r2SCAN+rVV10 run on Pm-3m KZnF3(110) on Ima2 Sr2In2O5(100) finished: shortest film–substrate distance = 1.89 Å
r2SCAN+rVV10 run on Fm-3m Na2S(111) on Fd-3m Si(111) finished: shortest film–substrate distance = 2.24 Å
r2SCAN+rVV10 run on Cmcm CaAg(010) on P42/nmc HfO2(100) finished: shortest film–substrate distance = 2.24 Å, dipole-induced potential shift at the interface = 0.35 eV
r2SCAN+rVV10 run on Im-3m Fe(100) on P4mm PbTiO3(100) finished: shortest film–substrate distance = 1.90 Å, dipole-induced potential shift at the interface = -0.42 eV
r2SCAN+rVV10 run on P-62m Pd2Si(10-10) on P42/ncm AuI(001) finished: shortest film–substrate distance = 2.77 Å, dipole-induced potential shift at the interface = 0.53 eV
r2SCAN+rVV10 run on I4/mmm MoSi2(001) on P63mc AlN(10-10) finished: shortest film–substrate distance = 1.82 Å, dipole-induced potential shift at the interface = 1.04 eV
r2SCAN+rVV10 run on Pm-3m RuAl(110) on Pn-3m Cu2O(110) finished: shortest film–substrate distance = 2.14 Å
r2SCAN+rVV10 run on I41md NbP(001) on F-43m LiZnN(110) finished: shortest film–substrate distance = 1.97 Å
r2SCAN+rVV10 run on P-43m Cu3NbSe4(100) on F-43m ZnS(100), coincidence cell 2 finished: shortest film–substrate distance = 2.28 Å